{"formula": "trigonal CsKAsH", "sg": "P3m1", "case": "at the lattice parameters of CsKPH", "xc": "HSE06", "calculated bandgap [eV]": 1.55}
{"formula": "trigonal ZnBe31O32", "sg": "P3m1", "xc": "HSE06", "calculated bandgap [eV]": 8.54}